DFT results

DFT-r2SCAN gives tetragonal MgIr3Sn6 (space group I4/mmm, no. 139) a ρ of 10.54 g/cm3, a formation energy ΔEcp relative to the most competing phases of -29 meV atom⁻¹, a cohesive energy of the solid of 4.61 eV/atom and a total DOS at the Fermi energy of 0.20 per eV per atom. DFT-r2SCAN gives orthorhombic AgBS3 (space group Pna2_1, no. 33) a ρ of 3.87 g/cm3, a formation energy ΔEcp relative to the most competing phases of 8 meV atom⁻¹ and a cohesive energy of the solid of 3.89 eV/atom. DFT-r2SCAN predicts that orthorhombic CsAuHg (space group Pnma, no. 62) has a ρ of 8.94 g/cm3, a formation energy ΔEcp relative to the most competing phases of -5 meV atom⁻¹, a cohesive energy of the solid of 1.84 eV/atom and a total DOS at the Fermi energy of 0.21 per eV per atom. DFT-PBE predicts that tetragonal Mg2PtH (space group I4/mcm, no. 140) has a ρ of 6.98 g/cm3, a formation energy ΔEcp relative to the most competing phases of 45 meV atom⁻¹, a cohesive energy of the solid of 3.20 eV/atom and a total DOS at the Fermi energy of 0.24 per eV per atom. DFT-PBEsol predicts that W2PdB2 (space group Immm) has a ρ of 14.72 g/cm3, a mean distance to the closest neighbouring atom of 2.069 angstrom, a unit cell dimension a of 3.218 angstrom, a length of lattice vector b of 4.752 angstrom, a cell length c of 7.315 angstrom and a mean bond length between the Pd site and its 4 nearest neighbours of 2.198 angstrom. In experiments on SnSO4 (Pnma), the density is 4.15 g/cm³ (experimental, not X-ray). DFT-r2SCAN gives monoclinic stannous sulfate (SnSO4) (space group P2_1/m, no. 11) a ρ of 3.92 g/cm3 and a cohesive energy of the solid of 4.39 eV/atom. r2SCAN+rVV10 gives orthorhombic V2(PO4)N (space group Fdd2, no. 43) a ρ of 3.92 g/cm3 and a cohesive energy of the solid of 5.89 eV/atom. DFT-r2SCAN predicts that KUTaO6 (space group Cmme) has a ρ of 4.79 g/cm3, a formation energy ΔEcp relative to the most competing phases of 98 meV atom⁻¹ and a cohesive energy of the solid of 6.47 eV/atom.